We ran r²SCAN+D3(BJ)+SOC on a neutral Ga interstitial in Au3GaAl2 (space group P21/m) (24-atom cell) and found that its density of states within about 0.4 eV of the Fermi energy is 0.212 states/eV per atom.
We ran BLYP on Ag$_{3}$AlGa$_{2}$O$_{6}$ (space group No. 12) ([001] axis strained uniaxially by +1%) and found that its calculated band-gap energy is 1.1 eV.
We ran HSEsol on Cu$_{4}$InSn (space group No. 216) and found that its lowest zone-center optical phonon frequency (negative if imaginary) is 63.08 cm-1.
When holes in Lu2ZrO5 (space group Cmcm) is calculated with r²SCAN + SOC, the Seebeck coefficient at 900 K and a carrier concentration of 1e+18 cm⁻³ is 791 μV K⁻¹, the Seebeck coefficient at 900 K and a carrier concentration of 1e+19 cm⁻³ is 593 μV K⁻¹, the Seebeck coefficient at 900 K and a carrier concentration of 1e+20 cm⁻³ is 394 μV K⁻¹ and the Seebeck coefficient at 900 K and a carrier concentration of 1e+21 cm⁻³ is 200 μV K⁻¹.
We ran PBEsol on Y at the Yb position (site 1 of 3) in Au$_{3}$Yb$_{7}$ (space group No. 186) (1 in every 28 substituted) (remark: doubtful: two programs disagree under PBEsol) and found that its substitution energy is 0.1 eV.
We ran r²SCAN+rVV10 on manganese titanate (0001) deposited on BaAgP (0001) and found that its work of separation is 1.09 J/m2, its shortest interatomic distance across the interface is 2.53 angstrom and its interface dipole Δ is 1.16 eV.
When vacancy-mediated P diffusion on the As sublattice in ordered zincblende As$_{2}$GaIn (space group No. 115) (charge state +1) is calculated with r²SCAN, the migration barrier in the (0 0 1) plane is 2.48 eV, the energy at the top of the highest solute-atom jump is 2.48 eV and the upper limit of the migration energy for three-dimensional diffusion is 2.82 eV.
We ran r²SCAN on paratellurite (O$_{2}$Te) and found that its K$_{0}$ is 40 GPa. When it is measured, the bulk modulus is 43.7 GPa (paratellurite, 298 K, adiabatic).